| formula | space group | case | functional | result | experiment |
|---|---|---|---|---|---|
| BaNiTeO6 | P312 | - | r2SCAN+U, harmonic | ratio of upper to lower edge of the lowest phonon band gap (r2SCAN+U, 1 if no gap) 1.07; E_ZPE (r²SCAN+U) 72.4 meV atom⁻¹; vibrational entropy at 298 K (r2SCAN+U) 169.2 J/(mol K) | - |
| scheelite-type SrMoO4 | I4_1/a | element: Sr | r2SCAN+U, harmonic | ratio of upper to lower edge of the lowest phonon band gap (r2SCAN+U, 1 if no gap) 1.07; E_ZPE (r²SCAN+U) 66.9 meV atom⁻¹; vibrational entropy at 298 K (r2SCAN+U) 135.0 J/(mol K); centroid of the Sr partial vibrational DOS (r2SCAN+U) 135 1/cm; r2SCAN+U mean force constant of Sr 107 N/m; one-dimensional root-mean-square displacement of strontium at 0 K from r2SCAN+U 0.0404 Å | standard entropy 128.9 J/(mol K) (tetragonal, 298 K) |
| rhombohedral LaCuO3 | - | - | harmonic phonons (r2SCAN+U, with PBEsol+U's Born charges) | ratio of upper to lower edge of the lowest phonon band gap (r2SCAN+U, 1 if no gap) 1; E_ZPE (r²SCAN+U) 56.1 meV atom⁻¹; vibrational entropy at 298 K (r2SCAN+U) 110.5 J/(mol K); phonon heat capacity at 298 K in the harmonic approximation (r2SCAN+U) 102.5 J/(mol K) | - |
| delafossite CuGaO2 | R-3m | - | r2SCAN+U, harmonic | ratio of upper to lower edge of the lowest phonon band gap (r2SCAN+U, 1 if no gap) 1.1; E_ZPE (r²SCAN+U) 64.8 meV atom⁻¹; vibrational entropy at 298 K (r2SCAN+U) 82.4 J/(mol K) | standard entropy 83.3 J/(mol K) (298 K) |
| MgVO3 | Cmcm | - | harmonic phonons (r2SCAN+U, with PBEsol+U's Born charges) | ratio of upper to lower edge of the lowest phonon band gap (r2SCAN+U, 1 if no gap) 1.32; E_ZPE (r²SCAN+U) 77.2 meV atom⁻¹; vibrational entropy at 298 K (r2SCAN+U) 82.5 J/(mol K); phonon heat capacity at 298 K in the harmonic approximation (r2SCAN+U) 89.0 J/(mol K) | - |
| Gd2Ti2O7 pyrochlore | - | element: Gd | harmonic phonons (r2SCAN+U, with PBEsol's Born charges) | ratio of upper to lower edge of the lowest phonon band gap (r2SCAN+U, 1 if no gap) 1.14; E_ZPE (r²SCAN+U) 62.5 meV atom⁻¹; vibrational entropy at 298 K (r2SCAN+U) 236 J/(mol K); phonon heat capacity at 298 K in the harmonic approximation (r2SCAN+U) 214 J/(mol K); centroid of the Gd partial vibrational DOS (r2SCAN+U) 114 1/cm; r2SCAN+U mean force constant of Gd 199 N/m | - |
| Li3CrF6 | P2_1/c | - | harmonic phonons (r2SCAN+U, with PBEsol+U's Born charges) | ratio of upper to lower edge of the lowest phonon band gap (r2SCAN+U, 1 if no gap) 1; E_ZPE (r²SCAN+U) 58.7 meV atom⁻¹; vibrational entropy at 298 K (r2SCAN+U) 205 J/(mol K); phonon heat capacity at 298 K in the harmonic approximation (r2SCAN+U) 202 J/(mol K) | - |
| pyrophanite (MnTiO3) | - | - | harmonic phonons (r2SCAN+U, with PBEsol+U's Born charges) | ratio of upper to lower edge of the lowest phonon band gap (r2SCAN+U, 1 if no gap) 1; E_ZPE (r²SCAN+U) 66.7 meV atom⁻¹; vibrational entropy at 298 K (r2SCAN+U) 90.0 J/(mol K); phonon heat capacity at 298 K in the harmonic approximation (r2SCAN+U) 95.5 J/(mol K) | standard entropy 105.9 J/(mol K) (298 K), heat capacity 23.63 cal/(mol K) (I, 290 K) |